According to r²SCAN, WPt3Zn2 (P4/mmm) has an interband imaginary permittivity ε″ at 3 eV of 14 and an interband imaginary permittivity ε″ at 5 eV of 8.5. According to r²SCAN, TiVGaN (P-3m1, #164) has an interband imaginary permittivity ε″ at 3 eV of 18 and an interband imaginary permittivity ε″ at 5 eV of 15. At the r²SCAN level, La4Pd12As (Im-3m, #229) shows an interband imaginary permittivity ε″ at 0.5 eV of 42, an interband imaginary permittivity ε″ at 0.75 eV of 21, an interband imaginary permittivity ε″ at 1 eV of 23, an interband imaginary permittivity ε″ at 1.25 eV of 23, an interband imaginary permittivity ε″ at 1.5 eV of 21 and an interband imaginary permittivity ε″ at 2 eV of 16. According to r²SCAN, PdTi4S8 (F-43m, #216) has an interband imaginary permittivity ε″ at 3 eV of 6.5 and an interband imaginary permittivity ε″ at 5 eV of 10. At the r²SCAN level, SrPd2InSi (P4/nmm, #129) shows an interband imaginary permittivity ε″ at 3 eV of 5.0 and an interband imaginary permittivity ε″ at 5 eV of 5.4. According to r²SCAN, VCr5Ge2 (P-4m2, #115) has an interband imaginary permittivity ε″ at 3 eV of 21 and an interband imaginary permittivity ε″ at 5 eV of 8.8. According to r2SCAN+rVV10, AgIn3Bi (P21/m, #11) has an interband imaginary permittivity ε″ at 0.5 eV of 157, an interband imaginary permittivity ε″ at 0.75 eV of 99, an interband imaginary permittivity ε″ at 1 eV of 72, an interband imaginary permittivity ε″ at 1.25 eV of 51, an interband imaginary permittivity ε″ at 1.5 eV of 39 and an interband imaginary permittivity ε″ at 2 eV of 27. At the r²SCAN level, Pt3GaSi2 (P21/m, #11) shows an interband imaginary permittivity ε″ at 3 eV of 16 and an interband imaginary permittivity ε″ at 5 eV of 9.0.